DFT results

We ran DFT (r2SCAN) on ZnH₄C₄O₄ (C2/c, No. 15) and found that its electron polaron coupling constant α is 5.35, its conduction-band polaron binding energy is 275 meV, its Fröhlich coupling constant α for holes is 10.1 and its mean longitudinal optical phonon energy is 47 meV. When Mg2NiCu (Fm-3m) is calculated with EAM (force field), the cell volume per atom is 16.9 Å³ per atom. We ran r2SCAN+rVV10 on Y4PTe2S (P2/m) and found that its centroid of the occupied Te 5p PDOS (EF = 0) is -4.02 eV, its number of electrons in occupied 3p states per S atom is 4.6 and its centroid of the occupied S 3p PDOS (EF = 0) is -5.47 eV. We ran hybrid DFT (HSE06) on Br₄Cs₅F (I4, No. 79) and found that its calculated smallest direct band-gap energy Eg,dir is 5.50 eV, its calculated electronic band gap Eg with SOC included is 5.34 eV and its calculated SOC-corrected minimum direct gap is 5.34 eV.